{"formula": "Y6SeO12", "sg": "R-3", "xc": "DFT (r2SCAN)", "unit cell volume (hexagonal axes) [Å³]": 751.3, "number of formula units Z": 3, "volume per atom [Å³]": 13.18}
{"formula": "tolbachite (copper(II) chloride)", "xc": "r²SCAN+rVV10", "unit cell volume [Å³]": 127.2, "number of formula units Z": 2, "volume per atom [Å³]": 21.20}
{"formula": "orthorhombic MgGeSb2", "sg": "Pna21", "xc": "BLYP+D3", "unit cell volume [Å³]": 518.6, "number of atoms in the cell": 16}
{"formula": "Na2CoSnO4", "sg": "P2/m", "xc": "DFT (r2SCAN)", "unit cell volume (8 atoms) [Å³]": 90.95}
{"formula": "tetragonal LaO2", "sg": "I4/mmm", "xc": "hybrid DFT (HSE06)", "unit cell volume [Å³]": 80.98, "number of atoms in the cell": 6}
{"formula": "chalcopyrite silver gallium sulfide", "xc": "DFT (PBEsol)", "unit cell volume [Å³]": 339.6, "number of atoms in the cell": 16}
{"formula": "trigonal CaTiMoO6", "sg": "P312", "xc": "MACE-MPA-0 (machine-learned potential)", "unit cell volume [Å³]": 118.3, "number of atoms in the cell": 9, "volume per atom [Å³]": 13.14}
{"formula": "monoclinic Co2RhTa4Se12", "sg": "C2/m", "xc": "r²SCAN+rVV10", "unit cell volume [Å³]": 804.5, "number of atoms in the cell": 38}